Calculated properties

| compound | space group | case | method | linear CTE at 300 K (MD, DFT-corrected potential) [10⁻⁶/K] |
|---|---|---|---|---|
| CsAlTiO4 | F-43m | temperature: 1200 | PET-MAD corrected by r2SCAN, by classical dynamics at 300 K | -3.3 |